Calculated properties

LaNi$_2$Al$_3$ (#191)
functional: r²SCAN
cell volume V: 101.0 Å³
number of atoms in the cell: 6

NbRh$_8$ (#139)
functional: PET-OMat-S (machine-learned potential)
cell volume V (Z = 2): 260.0 Å³
volume per atom: 14.45 Å³

Sr$_2$LaN$_2$ (#166)
functional: vdW-DF-cx
cell volume V (hexagonal axes): 363.9 Å³
number of formula units Z: 3

VMoS$_4$F (#1)
functional: r2SCAN+rVV10
cell volume V (Z = 11): 1393 Å³
volume per atom: 18.09 Å³

cesium hexachlorotungstate(V) (#15)
functional: r2SCAN+U+rVV10
cell volume V (32 atoms): 890.6 Å³
volume per atom: 27.83 Å³

Zr$_3$GeO$_8$ (#12)
functional: rigid-ion Morse (force field)
cell volume V (Z = 2): 285.7 Å³
volume per atom: 11.90 Å³

cadmium metatantalate (#12)
functional: MACE-MPA-0 (machine-learned potential)
cell volume V (Z = 2): 250.9 Å³
volume per atom: 13.94 Å³

Re$_2$Co$_2$BeSi (#12)
functional: r²SCAN
cell volume V (12 atoms): 132.2 Å³
volume per atom: 11.02 Å³

rhombohedral Ag₃AuTe₂ (R32)
functional: GGA-PBEsol
cell volume V (hexagonal axes, Z = 3): 499.8 Å³
volume per atom: 27.77 Å³

tritin tetroxide (#14)
functional: r2SCAN+rVV10
cell volume V (14 atoms): 226.0 Å³

Ga$_2$Al$_3$P$_3$As$_2$ (#160)
functional: r²SCAN
cell volume V (hexagonal axes): 641.3 Å³
number of atoms in the cell: 30

Sc2Hf5Ti2N10 (Cmcm)
functional: r²SCAN
cell volume V (Z = 4): 845.9 Å³

CoNiB (#46)
functional: GGA-PBEsol
cell volume V (Z = 4): 100.6 Å³
volume per atom: 8.387 Å³

IrGa2 (Immm)
functional: MS-B86bl
cell volume V: 101.6 Å³
number of formula units Z: 2

magnesium orthosilicate (#164)
functional: GGA-PBEsol
cell volume V: 146.7 Å³
number of formula units Z: 2

AuAgCl$_6$ (#149)
functional: r²SCAN
cell volume V (Z = 1): 188.6 Å³

MgMnTe$_2$ (#8)
functional: GGA-PBEsol
cell volume V: 250.7 Å³
number of atoms in the cell: 8

HgW$_2$S$_4$ (#164)
functional: r²SCAN
cell volume V: 141.8 Å³
number of formula units Z: 1

CaMgGe$_2$ (#62)
functional: r²SCAN
cell volume V: 357.6 Å³
number of atoms in the cell: 16
volume per atom: 22.35 Å³

wolframite-type MgMoO4 (P2/c)
functional: r2SCANh
cell volume V (Z = 2): 129.5 Å³
volume per atom: 10.79 Å³

MnPtO$_3$ (#148)
functional: r2SCAN+rVV10
cell volume V (hexagonal axes, Z = 6): 336.0 Å³

LaCoGe$_3$ (#107)
functional: PET-OMat-S (machine-learned potential)
cell volume V: 189.5 Å³
number of formula units Z: 2

Dy2GeSe (C2/c)
functional: r²SCAN
cell volume V: 791.0 Å³
number of atoms in the cell: 32

MgSiPSb (#24)
functional: HSE
cell volume V (Z = 4): 399.3 Å³

TlNi(BO$_3$)$_2$ (#148)
functional: r2SCAN+U
cell volume V (hexagonal axes): 297.6 Å³
number of formula units Z: 3

V$_7$Ge (#229)
functional: r2SCAN+rVV10
cell volume V: 210.2 Å³
number of atoms in the cell: 16

In2Ga2P2SbAs (Pm)
functional: DFT-LDA
cell volume V: 199.5 Å³
number of formula units Z: 1

KTlCdSnS$_4$ (#23)
functional: GGA-PBEsol
cell volume V (16 atoms): 395.6 Å³

LaNi (Cmcm)
functional: PET-MAD-S 1.6 (machine-learned potential)
cell volume V (8 atoms): 177.9 Å³

Ba$_3$GeO$_5$ (#130)
functional: r²SCAN
cell volume V: 628.9 Å³
number of atoms in the cell: 36

Ag$_2$MgF$_8$ (#12)
functional: r²SCAN
cell volume V (22 atoms): 287.3 Å³

PbSi$_3$C$_4$ (#156)
functional: GGA-PBEsol
cell volume V (Z = 1): 96.67 Å³
volume per atom: 12.08 Å³